Simulation summary

At the AMSET without the carriers' screening of phonons (r2SCAN's bands fitted to HSE06's, with spin-orbit coupling) level, CaN2Zr (R-3m) shows a fraction of hole scattering due to polar phonons in the pure crystal at 600 K of 98 %, a p-type power factor anisotropy at 600 K (AMSET, best-axis peak over worst-axis value at the same doping) of 1.9, a maximum p-type power factor along the best axis at 600 K from AMSET of 8.3 μW/(cm K²), an AMSET-predicted p-type electrical conductivity at a carrier density of 10¹⁹ cm⁻³ and T = 600 K of 34 S/cm and a hole drift mobility μ computed using AMSET at a carrier density of 10¹⁹ cm⁻³ and 600 K of 21 cm²/(V s).